* SrSc2O4 (strontium scandate) in C2/c: r2SCAN nearest neighbours (Sc–O) 2.01 Å, nearest neighbours (Sr–O) 2.45 Å